First-principles data

the magnesium aluminum titanium oxide Mg<sub>7</sub>AlTi<sub>16</sub>O<sub>32</sub> (P-43m) was studied in DFT-r2SCAN, where its volume of the unit cell equals 604.2 Å³ and its number of atoms in the cell equals 56.
intermetallic YHg<sub>2</sub> (P6/mmm) was studied in DFT-PBEsol, where its volume of the unit cell (3 atoms) equals 69.02 Å³ and its volume per atom equals 23.00 Å³.
Within DFT-PBE, PF<sub>4</sub>Cl (P4/nmm) is found to have a volume of the unit cell of 211.8 Å³ and a number of atoms in the cell of 12.
SnSi3C2Ge2 (Pmm2) was studied in SevenNet-0 (machine-learned potential) (remark: doubtful: it relaxed to a cell whose proportions differ from the given one's by over 8%), where its volume of the unit cell equals 130.5 Å³ and its number of formula units Z equals 1.
intermetallic Pd<sub>3</sub>Au<sub>5</sub> (P4mm) was studied in PET-OMat-S (machine-learned potential), where its volume of the unit cell (Z = 1) equals 135.2 Å³.
Within MACE-MPA-0 (machine-learned potential), the lutetium tantalum germanide LuTa<sub>2</sub>Ge<sub>2</sub> (I4/mmm) is found to have a volume of the unit cell (Z = 2) of 190.5 Å³.
Within DFT-r2SCAN, the calcium aluminum oxide Ca<sub>2</sub>AlO<sub>4</sub> (I4/mmm) is found to have a volume of the unit cell (14 atoms) of 160.4 Å³ and a volume per atom of 11.46 Å³.
Within DFT (LDA), intermetallic CaPdAl (P4/nmm) is found to have a volume of the unit cell of 121.4 Å³, a number of atoms in the cell of 6 and a volume per atom of 20.23 Å³.